La16In14SnRuO48 in P1 by r2SCANh → cell volume V 1109 Å³, number of atoms in the cell 80
Mg3Pb4Se7 in C2/m by hybrid DFT (HSE06) → unit-cell volume 722.9 Å³, number of atoms in the cell 28
V4Fe4Ir5 in I4/m by DFT (r2SCAN) → unit-cell volume 348.1 Å³, number of formula units Z 2
orthorhombic La4Ni3O10 in Cmce by r2SCAN+U → unit cell volume 835.7 Å³, number of formula units Z 4
YReSi in P4/nmm by DFT (PBE) → unit cell volume 114.6 Å³, number of atoms in the cell 6
Y2InSc3O6 in C2/m by DFT-LDA → cell volume (Z = 2) 373.9 Å³
Rb2CeTe3 in C2/m by r2SCAN+rVV10 → unit-cell volume 975.4 Å³, number of formula units Z 4
NaBiS2 in C2/m by r2SCAN+rVV10 → cell volume (56 atoms) 1300 Å³
AgAu2TeSe3Br in Cm by DFT (PBEsol) → unit cell volume 417.6 Å³, number of atoms in the cell 16
La2CoRh2Ni in C2/m by HSE12s (remark: doubtful: it relaxed to a cell whose proportions differ from the given one's by over 8%) → unit cell volume 211.9 Å³, number of formula units Z 2
C16H11FeNO5S2 in P-1 by r2SCAN+rVV10 → conventional cell volume (72 atoms) 809.3 Å³
Ta3Fe3BiSb2 in P3m1 by DFT (r2SCAN) → unit cell volume (9 atoms) 158.4 Å³
Ag4Mn3O8 in R32 by r2SCAN+U → cell volume V (hexagonal axes) 2176 Å³, number of atoms in the cell 180, volume per atom 12.09 Å³
C14H12F2MgO6 in P21/c by r2SCAN+rVV10 → cell volume V 683.2 Å³, number of atoms in the cell 70, volume per atom 9.760 Å³
Ti4SnP2S in P-6m2 by DFT (r2SCAN) → cell volume V (Z = 1) 133.8 Å³
Pd2AgSb in Fm-3m by HISS → cell volume 270.0 Å³, number of formula units Z 4
RbMo3S3 in P63/m by DFT (r2SCAN) → unit cell volume 317.4 Å³, number of atoms in the cell 14
ScTi2B2N2 in R-3m by DFT (r2SCAN) → cell volume V (hexagonal axes, 21 atoms) 200.6 Å³
V3Mo3Ge2 in R32 by DFT (r2SCAN) → cell volume V (hexagonal axes) 337.9 Å³, number of formula units Z 3
SbAsO4 in P21/c by DFT (r2SCAN) → unit-cell volume (Z = 4) 340.1 Å³
LaPbO2Cl in P21/m by SevenNet-0+D3(BJ) (machine-learned potential) → unit cell volume (10 atoms) 221.5 Å³
HoAsO in Imm2 by DFT (r2SCAN) → conventional cell volume 216.6 Å³, number of formula units Z 4
ordered Ga0.5In0.5As in Pmc21 by DFT (r2SCAN) → volume of the conventional unit cell 203.9 Å³, number of atoms in the cell 8
Mg2SSe in P-4m2 by DFT (PBE) → unit cell volume 99.61 Å³, number of formula units Z 1